Calculated properties

Compound; Symmetry; Theory; Energy above hull [meV/atom]; Cohesive energy [eV/atom]; States at Fermi level [per eV per atom]; Unenhanced Sommerfeld coefficient [mJ/(mol K²)]; Density [g/cm³]
tetragonal La₂YInO; P4/mmm; r2SCAN+rVV10; 28; 5.25; 0.64; 7.55; 6.72